Calculated properties

At the r2SCAN shifted to the HSE06 gap level, CsZnPO4 [Pnma] shows a photon energy at which the direct absorption coefficient reaches 1 μm⁻¹ of 6.87 eV, a calculated blueshift of the absorption onset from the bandgap of 0.89 eV, a photon energy at which the direct absorption coefficient reaches 10 μm⁻¹ of 7.61 eV, a direct contribution to the absorption coefficient at 589 nm of 0.00 per μm and an ideal solar cell efficiency for a 0.5 μm thick absorber with direct absorption only of 0.0 %.

At the r²SCAN level, VNiB3 [Cmcm] shows a volume of 7.8 Å³ per atom.